Simulation summary

formula, space group, functional, result
Ti2WMoS8, "Pmm2, No. 25", r²SCAN+rVV10, reflectance R at λ = 589 nm 32.38 %; real part of the complex refractive index at 589 nm 3.497; real part of the complex refractive index at 193 nm 1.604; Im(ñ) at 193 nm 2.155
KUO2(NO3)3, "C2/c, No. 15", r2SCAN meta-GGA, energy above the hull (EAH) 0.0 meV atom⁻¹; crystal binding energy relative to isolated atoms 4.53 eV per atom; calculated density 3.55 g/cm3; formation energy with SOC -1.284 eV per atom